Simulation summary

* NaGaO2 [Pna21]: r2SCAN vibrational frequency with the highest IR intensity 660 1/cm, band strength A of the most intense IR absorption 283 km/mol, sum of IR intensities 1781 km/mol, highest polar longitudinal optical phonon frequency 768 1/cm
* cation-ordered orthorhombic zinc titanium nitride: r2SCAN vibrational frequency with the highest IR intensity 605 1/cm, band strength A of the most intense IR absorption 1535 km/mol, sum of IR intensities 5899 km/mol, highest polar longitudinal optical phonon frequency 821 1/cm
* cesium manganese iodide [P6_3/mmc, hexagonal]: r2SCAN+U+rVV10 and HSE06 vibrational frequency with the highest IR intensity 158 1/cm, band strength A of the most intense IR absorption 187 km/mol, sum of IR intensities 440 km/mol, highest polar longitudinal optical phonon frequency 179 1/cm
* Co(AsF3)2(AsF6)2 [P21/c]: r2SCAN+U+rVV10 and HSE06 vibrational frequency with the highest IR intensity 518 1/cm, band strength A of the most intense IR absorption 554 km/mol, sum of IR intensities 5068 km/mol, highest polar longitudinal optical phonon frequency 780 1/cm
* SnCd2GeP4 [I-4, tetragonal]: r2SCAN vibrational frequency with the highest IR intensity 320 1/cm, band strength A of the most intense IR absorption 875 km/mol, sum of IR intensities 2590 km/mol, highest polar longitudinal optical phonon frequency 377 1/cm
* C6H12MnN8O2 [C2/c, monoclinic]: r2SCAN+rVV10 and HSE06 vibrational frequency with the highest IR intensity 2127 1/cm, band strength A of the most intense IR absorption 4387 km/mol, sum of IR intensities 17326 km/mol, highest polar longitudinal optical phonon frequency 3381 1/cm
* Cd2Na4Si3O10 [C2/c, monoclinic]: r2SCAN vibrational frequency with the highest IR intensity 924 1/cm, band strength A of the most intense IR absorption 1825 km/mol, sum of IR intensities 9889 km/mol, highest polar longitudinal optical phonon frequency 1071 1/cm
* Tl2SnCl6 [Fm-3m]: r2SCAN+rVV10 and r2SCAN vibrational frequency with the highest IR intensity 315 1/cm, band strength A of the most intense IR absorption 526 km/mol, sum of IR intensities 1186 km/mol, highest polar longitudinal optical phonon frequency 332 1/cm
* FeI2 [C2/m]: r2SCAN+U+rVV10 and HSE06 vibrational frequency with the highest IR intensity 128 1/cm, band strength A of the most intense IR absorption 157 km/mol, sum of IR intensities 334 km/mol, highest polar longitudinal optical phonon frequency 204 1/cm
* HfCrAgSe4 [Imma, orthorhombic]: r2SCAN and PBEsol+U vibrational frequency with the highest IR intensity 117 1/cm, band strength A of the most intense IR absorption 511 km/mol, sum of IR intensities 1847 km/mol, highest polar longitudinal optical phonon frequency 265 1/cm
* InCu2YO4 [P-3m1, trigonal]: r2SCAN vibrational frequency with the highest IR intensity 351 1/cm, band strength A of the most intense IR absorption 2469 km/mol, sum of IR intensities 4026 km/mol, highest polar longitudinal optical phonon frequency 725 1/cm
* CaMnP2O8 [C2/m, monoclinic]: r2SCAN+U and HSE06 vibrational frequency with the highest IR intensity 884 1/cm, band strength A of the most intense IR absorption 3647 km/mol, sum of IR intensities 12646 km/mol, highest polar longitudinal optical phonon frequency 1205 1/cm
* MgCdTe2 [P3m1]: r2SCAN+rVV10 and r2SCAN vibrational frequency with the highest IR intensity 243 1/cm, band strength A of the most intense IR absorption 334 km/mol, sum of IR intensities 763 km/mol, highest polar longitudinal optical phonon frequency 277 1/cm
* InScSeS [R3m, rhombohedral]: r2SCAN vibrational frequency with the highest IR intensity 233 1/cm, band strength A of the most intense IR absorption 1411 km/mol, sum of IR intensities 2631 km/mol, highest polar longitudinal optical phonon frequency 340 1/cm
* K2TeCl6 [P21/c]: r2SCAN+rVV10 and r2SCAN vibrational frequency with the highest IR intensity 236 1/cm, band strength A of the most intense IR absorption 464 km/mol, sum of IR intensities 1699 km/mol, highest polar longitudinal optical phonon frequency 299 1/cm
* SrSbF7 [P-1]: r2SCAN vibrational frequency with the highest IR intensity 626 1/cm, band strength A of the most intense IR absorption 326 km/mol, sum of IR intensities 1723 km/mol, highest polar longitudinal optical phonon frequency 712 1/cm
* La2IrO5 [I4/m]: r2SCAN and PBEsol+U vibrational frequency with the highest IR intensity 604 1/cm, band strength A of the most intense IR absorption 2293 km/mol, sum of IR intensities 8712 km/mol, highest polar longitudinal optical phonon frequency 678 1/cm
* SrCuInS3 [P21/m]: r2SCAN vibrational frequency with the highest IR intensity 189 1/cm, band strength A of the most intense IR absorption 551 km/mol, sum of IR intensities 2120 km/mol, highest polar longitudinal optical phonon frequency 305 1/cm
* rubidium neodymium tetraphosphate [C2/c, monoclinic]: r2SCAN vibrational frequency with the highest IR intensity 990 1/cm, band strength A of the most intense IR absorption 2481 km/mol, sum of IR intensities 13000 km/mol, highest polar longitudinal optical phonon frequency 1350 1/cm
* FePO4 [Cmcm]: PBEsol+U vibrational frequency with the highest IR intensity 870 1/cm, band strength A of the most intense IR absorption 1636 km/mol, sum of IR intensities 6858 km/mol, highest polar longitudinal optical phonon frequency 1138 1/cm
* strontium indium sulfide [Cccm, orthorhombic]: r2SCAN+rVV10 and r2SCAN vibrational frequency with the highest IR intensity 229 1/cm, band strength A of the most intense IR absorption 426 km/mol, sum of IR intensities 2247 km/mol, highest polar longitudinal optical phonon frequency 353 1/cm
* Lu2Na2B2TeO10 [P2_1/c, monoclinic]: r2SCAN vibrational frequency with the highest IR intensity 1379 1/cm, band strength A of the most intense IR absorption 2950 km/mol, sum of IR intensities 12484 km/mol, highest polar longitudinal optical phonon frequency 1469 1/cm